Simulation summary

crystal; space group; method; formation energy [eV/atom]
BeMg3TeS3; Amm2, No. 38; r2SCAN; -1.33
thallium nickel titanium oxide (Tl2NiTiO6); C2/m, No. 12; r²SCAN+U; -1.62